Compound & Space group & Functional & Result \\
\hline
Cs3AgCd2F9 & P-3m1 & r2SCAN & EFG tensor eigenvalue V$_{zz}$ for Ag 0.13 ×10²¹ V/m²; EFG asymmetry parameter η at the Ag site 0.00; EFG tensor eigenvalue V$_{zz}$ for Cd -0.32 ×10²¹ V/m²; EFG asymmetry parameter η at the Cd site 0.00 \\
Ca8AsP3Br4 & R-3m & r²SCAN+rVV10 & EFG tensor eigenvalue V$_{zz}$ for As 3.70 ×10²¹ V/m²; EFG asymmetry parameter η at the As site 0.00; magnitude of the As quadrupole coupling constant 27.8 MHz; highest As NQR frequency 13.9 MHz; EFG tensor eigenvalue V$_{zz}$ for P 1.59 ×10²¹ V/m²; EFG asymmetry parameter η at the P site 0.21 \\
calcium indium oxide (Ca$_{4}$InO$_{5}$) & I4/m & r2SCAN & EFG tensor eigenvalue V$_{zz}$ for Ca 1.09 ×10²¹ V/m²; EFG asymmetry parameter η at the Ca site 0.00; magnitude of the Ca quadrupole coupling constant 1.07 MHz; highest Ca NQR frequency 0.230 MHz; EFG tensor eigenvalue V$_{zz}$ for In -3.23 ×10²¹ V/m²; EFG asymmetry parameter η at the In site 0.00 \\
C$_{16}$H$_{13}$ClO$_{2}$ & P2$_{1}$ & r²SCAN+rVV10 & EFG tensor eigenvalue V$_{zz}$ for Cl 34.5 ×10²¹ V/m²; EFG asymmetry parameter η at the Cl site 0.11; magnitude of the Cl quadrupole coupling constant 68.1 MHz; highest Cl NQR frequency 34.1 MHz \\